The (110) surface of Ag2MgGaF7 (space group Imma) (ending in half a plane of F over F and F) was studied in r²SCAN, where its mean specific surface energy equals 0.65 J m⁻², its energy of filled surface states above the top of the valence band equals 0.42 eV and its mean surface stress (f_xx + f_yy)/2 (tension positive) equals 1.0 N/m. A (110)-oriented surface of zinc disulfide (space group Pa-3) (outermost layer S, subsurface Zn2S2) was studied in r²SCAN, where its surface formation energy equals 0.58 J m⁻². Within HSE06, a cesium antisite on the praseodymium site (Cs(Pr)) in CsPrS2 (space group R-3m) (remark: further charges may be stable; 4f levels left out) is found to have an E(-/2-) - E_VBM of 0.71 eV and an E_CBM - E(-/2-) of 2.30 eV. Within r²SCAN, LiO2Sm (space group P21/c) is found to have a B/G of 1.78, a longitudinal sound velocity v_L of 5.64 km s⁻¹, a transverse acoustic velocity of 3.19 km s⁻¹, an average acoustic velocity of 3.55 km s⁻¹, a T_Debye of 464 K and a lower limit of lattice thermal conductivity of 1.3 W/(m·K).